Simulation summary

Task: estimate the r2SCAN+U result for orthorhombic CaMnFeO4 [Pnma, no. 62].
Answer: unit-cell volume (Z = 4) 300.4 Å³ and volume per atom 10.73 Å³

Task: estimate the PET-OMat-S (machine-learned potential) result for tetragonal La2PdN2 [I4/mmm, no. 139].
Answer: unit cell volume (Z = 2) 180.0 Å³ and volume per atom 18.00 Å³

Task: estimate the CHGNet 0.3.0 (machine-learned potential) result for orthorhombic disilicon dinitride oxide (Si2N2O) [Cmc2_1, no. 36].
Answer: cell volume V (Z = 4) 243.5 Å³ and volume per atom 12.17 Å³

Task: estimate the LDA result for gallium phosphide (GaP).
Answer: volume of the conventional unit cell 160.5 Å³ and number of formula units Z 4